Compound, Space group, Case, Functional, Result
YCuZnAs2, P3m1, at 300 K, r²SCAN, lattice thermal conductivity 3.2 W/(m K); isotopically pure lattice thermal conductivity 3.2 W/(m K); lattice thermal conductivity in 100 nm grains 2.3 W/(m K); lattice thermal diffusivity 1.6 mm²/s; isochoric heat capacity 2.03 MJ/(m³ K); heat capacity weighted anharmonic linewidth percent of frequency 3.7
CdBeTe2, "Pmn21, no. 31", -, r2SCAN+SOC, "undoped conductivity over relaxation time (a, 900 K) 0.00012 ×10¹⁸ per Ω m s; undoped conductivity over relaxation time (b, 900 K) 0.00012 ×10¹⁸ per Ω m s; undoped conductivity over relaxation time (c, 900 K) 4.7e-05 ×10¹⁸ per Ω m s"